{"compound": "potassium metaantimonate", "space_group": "Fd-3m", "method": "DFT (r2SCAN)", "magnetic moment [μB/formula unit]": 0.00}
{"compound": "thallium tungstate", "space_group": "C2221", "method": "r²SCAN+rVV10", "net magnetic moment [μB/formula unit]": 0.00}
{"compound": "K2FeGeSi2O9", "space_group": "P-1", "method": "r²SCAN+U", "magnetic moment [μB per formula unit]": 0.00}
{"compound": "KTi6Ru6Al2Bi2", "space_group": "Pmm2", "method": "DFT (r2SCAN)", "total spin moment per formula unit [μB]": 0.00}
{"compound": "ReSnS2Se2", "space_group": "Cm", "method": "HSEsol", "remark": "another spin order may be lower", "magnetic moment [μB/formula unit]": 1.53}
{"compound": "Ni2Pt", "space_group": "I4/mmm", "method": "DFT-PBEsol", "net moment per formula unit [μB]": 1.62}
{"compound": "Ni5Pt", "space_group": "Cmmm", "method": "HSEsol", "magnetic moment per formula unit [μB]": 5.09}
{"compound": "CoTl2F4", "space_group": "I4/mmm", "method": "DFT (r2SCAN)", "total magnetic moment [μB per formula unit]": 0.00}
{"compound": "GaFe", "space_group": "Pm-3m", "method": "PBEsol+SOC", "total magnetic moment per formula unit [Bohr magnetons]": 0.69}
{"compound": "manganese metavanadate", "space_group": "C2/m", "method": "DFT (r2SCAN)", "total magnetic moment [μB/formula unit]": 5.00}
{"compound": "CsSnTe2", "space_group": "I4/mcm", "method": "r²SCAN+rVV10", "net moment [μB/formula unit]": 0.00}
{"compound": "ZrV2S2Se4", "space_group": "C2", "method": "HISS", "remark": "another spin order may be lower", "total spin moment [μB per formula unit]": 2.13}